{"compound": "ZrBiO4", "space_group": "P-1", "method": "r2SCAN shifted to the HSE06 gap", "long-wavelength limit of the optical refractive index n∞": 2.30, "optical dielectric constant": 5.27, "n(589 nm)": 2.43, "Δn(λ → ∞)": 0.090, "birefringence Δn at 589 nm": 0.119, "photon energy hν at the 1 per micron onset of direct absorption [eV]": 2.59}